[DFT-HSE06] AgTa3O8 (Ibam): magnetic moment per atom = 0.00 Bohr magnetons per atom
[DFT-r2SCAN] orthorhombic intermetallic Y4RhCu3 (Pmm2, No. 25): hyperbolic window width = 0.00 eV, mean imaginary part of the interband dielectric function from 800 to 2500 nm = 40
[DFT-HSE06] tetragonal intermetallic FeCd2Ag (P4/mmm, No. 123), (001)-plane biaxial strain: +3% (remark: doubtful; without LO-TO splitting): highest-frequency Γ mode without LO–TO splitting = 171 cm⁻¹
[r²SCAN+rVV10] PbS(110) with a SmRh(110) overlayer: d_min (film–substrate) = 2.45 Å
[DFT-r2SCAN] tetragonal CuAg2AsS4 (I-4, No. 82): cell volume per atom = 21.0 Å^3/atom
[r²SCAN+rVV10] monoclinic CeKSiS4 (P2_1/m, No. 11): J_s = 0.067 T
[DFT-PBEsol] Ru4Pd5 (I4/mmm): DOS within ~0.2 eV of E_F = 1.369 states/eV per atom, modulus of rigidity (Hill average) = 118.5 GPa, E_Hill = 307.3 GPa, elastic constant C11 = 402.2 GPa, elastic constant C12 = 146.6 GPa, elastic constant C13 = 196.1 GPa
[DFT-r2SCAN] La2Ni2SbP (P-6m2): reflectance (λ = 450 nm) = 37 %, reflectance (λ = 550 nm) = 43 %, reflectance (λ = 633 nm) = 48 %, reflectance (λ = 650 nm) = 46 %
[DFT-PBEsol] Sn3As2Se5S (P1): highest Gamma-point phonon wavenumber of the calculated cell = 313.3 cm⁻¹, mixing energy relative to Sn3As2S6 and Sn3As2Se6 in the P-3 structure = 0.469 meV per atom
[DFT-r2SCAN] tetragonal intermetallic PdCuSn4 (I4/mcm, No. 140): 4d orbital population per Pd atom (occupied states) = 9.3, Pd 4d-band center vs. E_F (occupied states) = -3.82 eV, 3d orbital population per Cu atom (occupied states) = 9.8, Cu 3d-band center vs. E_F (occupied states) = -3.22 eV, 5s orbital population per Sn atom (occupied states) = 1.6, Sn 5s-band center vs. E_F (occupied states) = -7.11 eV
[DFT-HSE06] monoclinic Na4Ti5O12 (sodium titanium oxide) (C2/m, No. 12): calculated minimum vertical gap between the valence and conduction bands = 4.65 eV, calculated band gap with SOC = 4.57 eV
[DFT-r2SCAN] trigonal InYTeO6 (P-31c, No. 163): r2SCAN E_g w/o SOC = 3.60 eV